Calculated properties

1. MgBeSi2C3 (P63/mmc), gap: HSE06, wavelength: 589, thickness: 500: r²SCAN calculated Kane parameter Ep for the transition across the lowest direct bandgap 3.65 eV
2. Ce2Mo2C3 (C2/m, no. 12): r²SCAN cell volume per atom 15.2 Å³ per atom
3. α-tin (Fd-3m, no. 227), (001) biaxial strain, ε = -3%: MS2 average DOS within approximately ±0.2 eV of the Fermi level 0.047 states/eV per atom
4. VNBr2 (C2/m): r2SCAN+rVV10 exfoliation energy normalised by in-plane area 14.3 meV/Å^2